r²SCAN predicts that orthorhombic As1 Rh1 Zr2 in Amm2 has a hull distance of 87 meV/atom, a cohesive energy (E_coh) of 5.94 eV atom⁻¹, a DOS(E_F) of 0.77 per eV per atom, an unrenormalized Sommerfeld coefficient γ_0 of 7.28 mJ/(mol K²) and a mass density of 8.03 g/cc.
r²SCAN+rVV10 gives non-crystalline SiAsSe (atomic ratio Si:As:Se = 11:6:83) (remark: a learned potential made the glass) a vibrational entropy (300 K) of 4.96 k_B per atom and a zero-point energy (ZPE) of 29.7 meV/atom.
r²SCAN predicts that monoclinic Ga1 Mn2 V2 in Pm has a hull distance of 32 meV/atom, a cohesive energy (E_coh) of 3.98 eV atom⁻¹, a DOS(E_F) of 0.38 per eV per atom, an unrenormalized Sommerfeld coefficient γ_0 of 4.55 mJ/(mol K²) and a mass density of 6.88 g/cc.
r²SCAN gives Ag4HgGe2S7 in Cc a heat capacity at constant volume (50 K) of 133 J/(mol K), a heat capacity at constant volume (100 K) of 216 J/(mol K), a heat capacity at constant volume (200 K) of 295 J/(mol K), a heat capacity at constant volume (298 K) of 322 J/(mol K), a heat capacity at constant volume (600 K) of 342 J/(mol K) and a heat capacity at constant volume (1000 K) of 347 J/(mol K).
r²SCAN predicts that Y3MgCu2AgIn2 in Amm2 has a hull distance of 37 meV/atom, a cohesive energy (E_coh) of 3.69 eV atom⁻¹, a DOS(E_F) of 0.66 per eV per atom, an unrenormalized Sommerfeld coefficient γ_0 of 14.04 mJ/(mol K²) and a mass density of 6.37 g/cc.
r²SCAN+U predicts that orthorhombic Ba2 Cl2 Co1 O6 Se2 in Pnnm has a heat capacity at constant volume (50 K) of 81 J/(mol K), a heat capacity at constant volume (100 K) of 161 J/(mol K), a heat capacity at constant volume (200 K) of 233 J/(mol K), a heat capacity at constant volume (298 K) of 268 J/(mol K), a heat capacity at constant volume (600 K) of 306 J/(mol K) and a heat capacity at constant volume (1000 K) of 317 J/(mol K).
r²SCAN gives ZrAu3Zn6 in P21/m a hull distance of 63 meV/atom, a cohesive energy (E_coh) of 2.71 eV atom⁻¹, a DOS(E_F) of 0.33 per eV per atom, an unrenormalized Sommerfeld coefficient γ_0 of 7.8 mJ/(mol K²), a mass density of 10.73 g/cc and a formation energy E_f calculated with spin–orbit coupling (SOC) of -0.246 eV atom⁻¹.
r²SCAN gives hexagonal Ce1 In1 Zn1 in P63/mmc a hull distance of 37 meV/atom, a cohesive energy (E_coh) of 3.12 eV atom⁻¹, a DOS(E_F) of 0.38 per eV per atom, an unrenormalized Sommerfeld coefficient γ_0 of 2.70 mJ/(mol K²) and a mass density of 7.13 g/cc.